First-principles data

r²SCAN, harmonic predicts that rubidium chlorate (RbClO₃) (R3m, no. 160) has an ω_max(Γ) with LO-TO splitting of 1021 cm-1.

DFT (PBEsol) predicts that rock-salt sodium chloride (Fm3̄m, no. 225) has an ω_max(Γ) with LO-TO splitting of 255 cm-1 and a Γ-point LO phonon wavenumber of 255 cm-1. In experiments on it, the zone-centre LO phonon is 264 cm⁻¹ (NaCl structure, 80 K, inelastic neutron scattering).

r²SCAN0 gives BN (F-43m) an ω_max(Γ) with LO-TO splitting of 1353 cm-1 and a Γ-point LO phonon wavenumber of 1353 cm-1. In experiments on it, the zone-centre LO phonon is 1305 cm⁻¹ (cubic, zero-pressure intercept of linear pressure fit, Raman spectroscopy).